First-principles data

Within the RPA on a reaction (on r2SCAN's orbitals, with some energies from r2SCAN), Li2MgH4 [Pbam] (remark: from its rivals) is found to have a mean ΔE_RPA for complete H2 loss of 1.34 eV per molecule.
Hg2BrF2 [P-1] was studied in r2SCAN with spin–orbit coupling, where its r2SCAN E_g w/ SOC equals 2.09 eV.
Within HSE06 with spin–orbit coupling, holes in MgSc2SnO6 [R3] is found to have a maximum S²σ/τ at room temperature of 30 ×10¹⁰ W/(m K² s), a maximum S²σ/τ at 600 K of 33 ×10¹⁰ W/(m K² s) and a maximum S²σ/τ at 900 K of 30 ×10¹⁰ W/(m K² s).
A neutral Pt-on-Zn antisite in WPt6Zn [P4/mmm] (32-atom cell, from the pure elements) was studied in DFT-HSE06 (remark: doubtful: it includes the strain energy of another functional's geometry), where its E_f equals 1.9 eV.
Y2Ga3 [Fdd2] was studied in DFT-r2SCAN (remark: metallic, and in good metals electrons carry most of the heat), where its bulk-to-shear modulus ratio equals 1.67, its v_l equals 4.83 km/s, its shear sound velocity equals 2.79 km/s, its average sound velocity equals 3.10 km/s, its θ_Debye equals 332 K and its minimum lattice contribution to the thermal conductivity equals 0.75 W/(m·K).
Within DFT-HSE06, Tl2PuO2Cl4 [C2/m] is found to have a computed energy gap of 2.1 eV.
Within DD-RSH-CAM, O vacancy in Fr2ZrW3O12 [C2] (site 4c at 0.13 0.69 0.69) (remark: further charges may be stable) is found to have a (+/2+) CTL above the VBM of 4.36 eV, a (+/2+) CTL below the CBM of 1.29 eV, a (0/+) CTL above the VBM of 4.92 eV and a (0/+) CTL below the CBM of 0.73 eV.
Within DFT-r2SCAN, ordered NbGa0.5Al0.5 [P21/m] is found to have a density of states at the Fermi energy of 0.25 per eV per atom.